{"formula": "half-Heusler ZrCoSb", "xc": "derived from AMSET without the carriers' screening of phonons (r2SCAN's bands fitted to HSE06's, with spin-orbit coupling), and from the phonons' Boltzmann equation (r2SCAN)", "dimensionless figure of merit at 600 K, optimized over hole concentration, with the phonon thermal conductivity scaled from 300 K": 0.358}
{"formula": "chalcopyrite MgSiAs2", "xc": "derived from AMSET without the carriers' screening of phonons (r2SCAN's bands fitted to HSE06's, with spin-orbit coupling), and from the phonons' Boltzmann equation (r2SCAN+rVV10)", "dimensionless figure of merit at 600 K, optimized over hole concentration, with the phonon thermal conductivity scaled from 300 K": 0.106}